With r2SCAN, we obtain for Y2Pt6Sn [C2/m] an energy above hull of 53 meV/atom, a cohesive energy of 6.02 eV/atom, a states at Fermi level of 0.40 per eV per atom, an unenhanced Sommerfeld coefficient of 8.46 mJ/(mol K²), a density of 14.3 g/cm³ and a formation energy with spin-orbit coupling of -0.923 eV/atom.
With PET-MAD, harmonic, at constant volume, on a structure that the potential relaxed and DFT didn't, we obtain for Zr3TiN5 [Cmcm] a harmonic heat capacity at 298 K by a learned potential of 171.0 J/(mol K).
With r2SCAN, we obtain for Co2Ir6Ga [P42/mnm] an energy above hull of 65 meV/atom, a cohesive energy of 6.15 eV/atom, a states at Fermi level of 0.80 per eV per atom, an unenhanced Sommerfeld coefficient of 16.92 mJ/(mol K²), a density of 18.16 g/cm³ and a formation energy with spin-orbit coupling of -0.037 eV/atom.
Calculations on Ca8Mg8(NO4)(AsO4)7F8 [C2] with r2SCAN, harmonic, at constant volume yield a harmonic heat capacity at 298 K by r2SCAN of 1178 J/(mol K).